DFT results

Q: What does hybrid DFT (HSE06) give for Lu on Ta's site in amorphous Ta2O5 (mean over sites) (remark: this method missed its lab check; a learned potential made the glass; only 3 of 6 sites gave a value)?
A: The vertical level above valence band (charge -2 to -1) is 0.28 eV and the vertical level below conduction band (charge -2 to -1) is 4.57 eV.

Task: estimate the hybrid DFT (HSE06) result for a native Al interstitial (Al_i) in Al50N50 glass (at.%) (site average) (remark: this method missed its lab check in oxides; a learned potential made the glass; only 3 of 6 sites gave a value).
Answer: vertical level above valence band (charge +1 to +2) 0.58 eV and vertical level below conduction band (charge +1 to +2) 2.85 eV